crystal & symmetry & functional & result \\
\hline
Hf2ZrAgN & P4/mmm & HSE & volume of the conventional unit cell 86.70 Å³; number of formula units Z 1; volume per atom 17.34 Å³ \\
Cd2Hg2SSe3 & R3m & r²SCAN & volume of the conventional unit cell (hexagonal axes, 24 atoms) 681.6 Å³ \\